Calculated properties

TiNbCu (P4/nmm); r2SCAN+D3(BJ); unit cell volume (6 atoms) 90.75 Å³
Cd$_{2}$ZnS$_{3}$ (Imm2); r²SCAN; unit cell volume (12 atoms) 279.4 Å³
MnIr$_{3}$Pt$_{2}$Cu$_{2}$ (P4mm); r²SCAN; unit-cell volume (8 atoms) 110.1 Å³
Hf2Ni2Sn (Cmmm); r²SCAN; unit cell volume 171.8 Å³; number of atoms in the cell 10; volume per atom 17.18 Å³
TaNSe (P2$_{1}$/c); MACE-MPA-0 (machine-learned potential); cell volume V (12 atoms) 178.2 Å³; volume per atom 14.85 Å³
Cu$_{2}$AgSn$_{2}$ (P$\bar{3}$m1); PET-OMAD-S (machine-learned potential); cell volume (Z = 1) 91.33 Å³
In$_{5}$GaAs$_{6}$ (Cm); GGA-PBE; volume of the unit cell 685.4 Å³; number of formula units Z 2
La4AgSnO (Cmcm); r²SCAN; unit-cell volume 812.0 Å³; number of formula units Z 4
WAgGa (P4/nmm); r2SCAN+SOC; unit cell volume (Z = 2) 96.79 Å³; volume per atom 16.13 Å³
ordered In$_{0.2}$Al$_{0.8}$P$_{0.2}$Sb$_{0.8}$ (R3m); HISS; unit cell volume (hexagonal axes) 844.6 Å³; number of atoms in the cell 30
Sr$_{2}$NaO$_{2}$I (R$\bar{3}$m); r²SCAN; volume of the unit cell (hexagonal axes, 18 atoms) 460.4 Å³
Li$_{3}$CuHf$_{2}$Se$_{6}$ (C2/m); r²SCAN; unit cell volume 483.6 Å³; number of atoms in the cell 24
ordered Mo$_{0.5}$W$_{0.5}$B$_{2}$ (Cm); PET-MAD-S 1.6 (machine-learned potential); unit cell volume (12 atoms) 109.6 Å³
MnPTe$_{3}$ (C2); rev-vdW-DF2; unit cell volume (Z = 4) 523.4 Å³; volume per atom 26.17 Å³
ordered W$_{0.5}$Mo$_{0.5}$S$_{2}$ (P$\bar{6}$m2); vdW-DF-cx; volume of the conventional unit cell 106.0 Å³; number of atoms in the cell 6
ordered Sn$_{0.25}$Si$_{0.25}$Ge$_{0.5}$ (Cm); GFN1-xTB (tight binding); cell volume V 403.7 Å³; number of atoms in the cell 16